Computed values

GGA-PBEsol predicts that Mg on the Si site (Mg(Si)) in trigonal TaSi₂ [P3₂12, No. 153] (1/18 substitution) has an average DOS within approximately ±0.4 eV of the Fermi level of 0.289 states/eV per atom.

r2SCAN+SOC predicts that P on the Ge site (P(Ge)) (site 3 of 6) in monoclinic SnSi₃CGe₃ [Pm, No. 6] (1/12 substitution) has an average DOS within approximately ±0.4 eV of the Fermi level of 0.099 states/eV per atom.

HISS gives Nb on the Ta site (Nb(Ta)) in tetragonal TaW₇ [P-4m2, No. 115] (1/4 substitution) an average DOS within approximately ±0.4 eV of the Fermi level of 0.397 states/eV per atom.

HSE12s gives a neutral Cr-on-In antisite in CrAu6In [P4/mmm] (32-atom cell) (remark: not the ground state) an average DOS within approximately ±0.4 eV of the Fermi level of 0.285 states/eV per atom, a spin polarization near the Fermi level of 2.65 %, a net spin magnetization integrated over the cell of 22.98 μ_B and a maximum local spin moment of 4.298 μ_B.